Calculations on ZrTaGa (space group Ima2) with r²SCAN yield a nearest-neighbour spacing d(Ga–Ga) of 2.61 Å, a minimum Ta–Ga interatomic distance of 2.75 Å and a minimum Zr–Ga interatomic distance of 2.78 Å.
Calculations on BaPd$_{5}$Si$_{2}$ (space group Immm) with r²SCAN yield a minimum Pd–Si interatomic distance of 2.38 Å and a minimum Ba–Pd interatomic distance of 3.38 Å.
With r²SCAN+rVV10, we obtain for Ca$_{6}$AsP$_{2}$Br$_{3}$ (space group C2/m) a minimum Ca–P interatomic distance of 2.82 Å, a minimum Ca–As interatomic distance of 2.87 Å and a minimum Ca–Br interatomic distance of 3.15 Å.
Calculations on Pd$_{9}$Au$_{2}$Bi$_{4}$ (space group P-3m1) with r²SCAN yield a minimum Pd–Bi interatomic distance of 2.67 Å, a nearest-neighbour spacing d(Pd–Pd) of 2.82 Å and a minimum Pd–Au interatomic distance of 2.83 Å.
With r²SCAN+rVV10, we obtain for Cs3LuAs2 (space group Ibam) a minimum Lu–As interatomic distance of 2.78 Å and a minimum Cs–As interatomic distance of 3.60 Å.
With r²SCAN, we obtain for ThV2Si2C (space group P4/mmm) a minimum V–C interatomic distance of 2.04 Å, a nearest-neighbour spacing d(Si–Si) of 2.41 Å and a minimum Th–C interatomic distance of 2.72 Å.
With r²SCAN+U, we obtain for Co$_{5}$V$_{2}$O$_{8}$(OH)$_{4}$ (space group C2/m) a minimum O–H interatomic distance of 0.97 Å, a minimum V–O interatomic distance of 1.72 Å and a minimum Co–O interatomic distance of 2.00 Å.
Calculations on NaTiSbO5 (space group C2/c) with r²SCAN yield a minimum Ti–O interatomic distance of 1.81 Å, a minimum Sb–O interatomic distance of 1.95 Å and a minimum Na–O interatomic distance of 2.30 Å.
Calculations on Gd$_{2}$Cu$_{2}$O$_{2}$TeS (space group P4mm) with r²SCAN yield a minimum Gd–O interatomic distance of 2.27 Å, a minimum Cu–S interatomic distance of 2.36 Å and a minimum Cu–Te interatomic distance of 2.69 Å.
With r²SCAN, we obtain for Mg$_{5}$Ag$_{2}$In (space group I4/mcm) a minimum Mg–Ag interatomic distance of 2.81 Å and a minimum Mg–In interatomic distance of 3.05 Å.
With r²SCAN+rVV10, we obtain for Tl$_{2}$BaTiS$_{4}$ (space group Pmn2$_{1}$) a minimum Ti–S interatomic distance of 2.27 Å, a minimum Tl–S interatomic distance of 2.81 Å and a minimum Ba–S interatomic distance of 3.06 Å.
With r²SCAN+U, we obtain for vanadomalayaite (CaVSiO$_{5}$) a minimum Si–O interatomic distance of 1.63 Å, a minimum V–O interatomic distance of 1.81 Å and a minimum Ca–O interatomic distance of 2.32 Å.
Calculations on BaLa2PdO5 (space group P4/mbm) with r²SCAN yield a minimum Pd–O interatomic distance of 2.01 Å, a minimum La–O interatomic distance of 2.34 Å and a minimum Ba–O interatomic distance of 2.97 Å.
Calculations on LiAgHgCl$_{4}$ (space group Imma) with r²SCAN yield a minimum Hg–Cl interatomic distance of 2.53 Å, a minimum Li–Cl interatomic distance of 2.57 Å and a minimum Ag–Cl interatomic distance of 2.71 Å.
Calculations on La2IrPt3Sn4 (space group P-4m2) with r²SCAN yield a minimum Pt–Sn interatomic distance of 2.62 Å, a minimum Ir–Sn interatomic distance of 2.66 Å and a minimum La–Sn interatomic distance of 3.47 Å.
With r²SCAN+rVV10, we obtain for K2BaHgAs2 (space group Pmc21) a minimum Hg–As interatomic distance of 2.74 Å, a minimum K–As interatomic distance of 3.22 Å and a minimum Ba–As interatomic distance of 3.36 Å.
With r²SCAN, we obtain for Sr2PdSn6 (space group P-3m1) a minimum Pd–Sn interatomic distance of 2.78 Å and a minimum Sr–Sn interatomic distance of 3.47 Å.
Calculations on Ba2MgAg6In (space group C2/m) with r²SCAN yield a minimum Mg–Ag interatomic distance of 2.73 Å, a nearest-neighbour spacing d(Ag–Ag) of 2.79 Å, a minimum Ag–In interatomic distance of 2.79 Å and a minimum Ba–Ag interatomic distance of 3.51 Å.
Calculations on Sr$_{2}$Mg$_{5}$In$_{3}$ (space group Ibam) with r²SCAN yield a minimum Mg–In interatomic distance of 2.82 Å and a minimum Sr–Mg interatomic distance of 3.52 Å.
Calculations on TaWS$_{4}$ (space group Amm2) with r²SCAN+rVV10 yield a minimum W–S interatomic distance of 2.41 Å and a minimum Ta–S interatomic distance of 2.44 Å.
Calculations on Rb$_{3}$BAsP (space group Cc) with r²SCAN+rVV10 yield a minimum B–P interatomic distance of 1.76 Å, a minimum B–As interatomic distance of 1.88 Å and a minimum Rb–B interatomic distance of 3.21 Å.
Calculations on SrGe$_{2}$P$_{2}$ (space group R-3m) with r²SCAN+rVV10 yield a minimum Ge–P interatomic distance of 2.52 Å and a minimum Sr–P interatomic distance of 3.03 Å.
Calculations on MnV2O6 (space group C2/m) with r²SCAN+U yield a minimum V–O interatomic distance of 1.64 Å and a minimum Mn–O interatomic distance of 2.07 Å.
With r²SCAN+rVV10, we obtain for CdSb2O4 (space group C2/m) a minimum Sb–O interatomic distance of 1.93 Å and a minimum Cd–O interatomic distance of 2.21 Å.
Calculations on TiFe$_{6}$Ga (space group Cmmm) with r²SCAN yield a nearest-neighbour spacing d(Fe–Fe) of 2.50 Å, a minimum Fe–Ga interatomic distance of 2.52 Å and a minimum Ti–Fe interatomic distance of 2.52 Å.
Calculations on InPTe$_{4}$ (space group P-42c) with r²SCAN+rVV10 yield a minimum P–Te interatomic distance of 2.52 Å and a minimum In–Te interatomic distance of 2.78 Å.
With r²SCAN, we obtain for barite-type RaSO$_{4}$ a minimum S–O interatomic distance of 1.47 Å and a minimum Ra–O interatomic distance of 2.88 Å.
Calculations on EuCo8P5 (space group Pmmn) with r²SCAN yield a minimum Co–P interatomic distance of 2.12 Å and a minimum Eu–P interatomic distance of 3.02 Å.
Calculations on Mg2Ni3Si5 (space group Cmc21) with r²SCAN yield a minimum Ni–Si interatomic distance of 2.26 Å and a minimum Mg–Ni interatomic distance of 2.50 Å.
With r²SCAN+rVV10, we obtain for C$_{10}$H$_{4}$N$_{2}$S$_{2}$ (space group P-1) a minimum C–H interatomic distance of 1.08 Å, a minimum C–N interatomic distance of 1.16 Å, a nearest-neighbour spacing d(C–C) of 1.38 Å and a minimum C–S interatomic distance of 1.72 Å.
With r²SCAN, we obtain for NbRu$_{4}$Sn$_{3}$ (space group I4/mmm) a minimum Nb–Ru interatomic distance of 2.75 Å and a minimum Ru–Sn interatomic distance of 2.75 Å.
With r²SCAN, we obtain for Pd$_{17}$In$_{4}$Se$_{4}$ (space group I4/m) a minimum Pd–Se interatomic distance of 2.44 Å, a nearest-neighbour spacing d(Pd–Pd) of 2.73 Å and a minimum Pd–In interatomic distance of 2.80 Å.